Simulation summary

Cs1 Nb1 Se4 Tl2 [#121] by GGA-PBEsol → unit cell volume (Z = 2) 522.8 Å³
CdAu2Sn [Fm-3m] by HISS+SOC → unit cell volume (16 atoms) 321.3 Å³, volume per atom 20.08 Å³
Hg3 I3 P1 [#6] by r²SCAN → unit cell volume (7 atoms) 254.3 Å³
Cd16 Hg15 Mn1 O16 Se16 [#1] by r²SCAN → conventional cell volume (64 atoms) 1368 Å³